{"formula": "hcp magnesium", "sg": "P6_3/mmc", "xc": "RPBE", "remark": "the same as without the splitting, since it has no polar mode", "highest Γ-point phonon frequency including LO-TO splitting [cm-1]": 243}